Simulation summary

| compound | space group | method | result |
|---|---|---|---|
| YSbS3 | No. 11 | HSE06 | calculated smallest direct band-gap energy Eg,dir 1.53 eV; calculated electronic band gap Eg with SOC included 1.36 eV; calculated direct gap Eg,dir with spin-orbit coupling included 1.48 eV |
| CsK2At3 | No. 164 | HSE06 | calculated smallest direct band-gap energy Eg,dir 3.95 eV; calculated electronic band gap Eg with SOC included 3.04 eV; calculated direct gap Eg,dir with spin-orbit coupling included 3.04 eV |
| CaAl2GeO6 | No. 15 | HSE06 | calculated smallest direct band-gap energy Eg,dir 5.24 eV; calculated electronic band gap Eg with SOC included 5.24 eV |
| BaAgScSe3 | Cmcm | HSE06 | calculated smallest direct band-gap energy Eg,dir 2.01 eV |
| SnTcF6 | R-3 | HSE06 | calculated smallest direct band-gap energy Eg,dir 3.76 eV |
| Ba4Mn3O10 | No. 64 | HSE06 | calculated smallest direct band-gap energy Eg,dir 3.68 eV |
| C14H10BrMnN2O3S | No. 2 | r2SCAN+rVV10 | calculated smallest direct band-gap energy Eg,dir 2.27 eV |
| K2MgCdSb2 | No. 115 | r2SCAN+rVV10 | calculated smallest direct band-gap energy Eg,dir 0.84 eV; calculated electronic band gap Eg with SOC included 0.65 eV |